When La4Cu4O4SeS3 (P4mm) is calculated with r²SCAN, the ε_∞ is 6.77, the lattice contribution to the static dielectric constant is 13.8, the RI is 2.60, the refractive index anisotropy (Δn) is 0.204, the reflectivity below the band gap is 0.198 and the electronic part of the polarisability (α_el) is 43.3 Å³ per formula unit.